DFT results

When an InxGa1−xP (x = 0.1875)/Al0.4375Ga0.5625As0.5625P0.4375 heterostructure, pseudomorphic on GaAs(001) is calculated with HSE06 + SOC, the conduction band discontinuity ΔEc (positive if higher in Al0.4375Ga0.5625As0.5625P0.4375) is -0.00677 eV, the valence band discontinuity ΔEv (positive if higher in In0.1875Ga0.8125P) is 0.0225 eV, the calculated energy gap of In0.1875Ga0.8125P is 1.85 eV and the calculated energy gap of Al0.4375Ga0.5625As0.5625P0.4375 is 1.86 eV. When a GaAs/In0.1875Ga0.8125As0.5625P0.4375 heterostructure, pseudomorphic on GaAs(001) is calculated with HSE06 + SOC, the conduction band discontinuity ΔEc (positive if higher in In0.1875Ga0.8125As0.5625P0.4375) is 0.060 eV, the valence band discontinuity ΔEv (positive if higher in GaAs) is 0.158 eV, the calculated energy gap of GaAs is 1.304 eV and the calculated energy gap of In0.1875Ga0.8125As0.5625P0.4375 is 1.522 eV. We ran HSE06 + SOC on an InP/In0.75Ga0.25As0.875P0.125 heterostructure, pseudomorphic on InP(110) and found that its conduction band discontinuity ΔEc (positive if higher in In0.75Ga0.25As0.875P0.125) is -0.330 eV, its valence band discontinuity ΔEv (positive if higher in InP) is -0.475 eV, its calculated energy gap of InP is 1.384 eV and its calculated energy gap of In0.75Ga0.25As0.875P0.125 is 0.578 eV. We ran HSE06 + SOC on an InxAl1−xAs (x = 0.3125)/InxAl1−xP (x = 0.6875) heterostructure, pseudomorphic on In0.3125Ga0.6875As(001) and found that its conduction band discontinuity ΔEc (positive if higher in In0.6875Al0.3125P) is -0.103 eV, its valence band discontinuity ΔEv (positive if higher in In0.3125Al0.6875As) is 0.253 eV, its calculated energy gap of In0.3125Al0.6875As is 1.888 eV and its calculated energy gap of In0.6875Al0.3125P is 2.039 eV. When an InAs/In0.75Al0.25As0.6875P0.3125 heterostructure, pseudomorphic on In0.75Al0.25As(001) is calculated with HSE06 + SOC, the conduction band discontinuity ΔEc (positive if higher in In0.75Al0.25As0.6875P0.3125) is 0.472 eV, the valence band discontinuity ΔEv (positive if higher in InAs) is 0.270 eV, the calculated energy gap of InAs is 0.316 eV and the calculated energy gap of In0.75Al0.25As0.6875P0.3125 is 1.06 eV. We ran HSE06 + SOC on Al0.3125Ga0.6875As/AlAs on AlAs(001) and found that its conduction band discontinuity ΔEc (positive if higher in AlAs) is -0.116 eV, its valence band discontinuity ΔEv (positive if higher in Al0.3125Ga0.6875As) is 0.417 eV, its calculated energy gap of Al0.3125Ga0.6875As is 1.691 eV and its calculated energy gap of AlAs is 1.992 eV. When an In0.625Ga0.375As0.875Sb0.125/Al0.1875Ga0.8125As0.625Sb0.375 heterostructure, pseudomorphic on InP(001) is calculated with HSE06 + SOC, the conduction band discontinuity ΔEc (positive if higher in Al0.1875Ga0.8125As0.625Sb0.375) is 0.584 eV, the valence band discontinuity ΔEv (positive if higher in In0.625Ga0.375As0.875Sb0.125) is -0.038 eV, the calculated energy gap of In0.625Ga0.375As0.875Sb0.125 is 0.347 eV and the calculated energy gap of Al0.1875Ga0.8125As0.625Sb0.375 is 0.893 eV. We ran a dielectric-dependent hybrid + SOC on Sr0.5Pb0.5HfO3/Ca0.5Pb0.5ZrO3 on KTaO3(001) (remark: this method failed a lab check: barrier for electrons) and found that its conduction band discontinuity ΔEc (positive if higher in Ca0.5Pb0.5ZrO3) is 0.795 eV.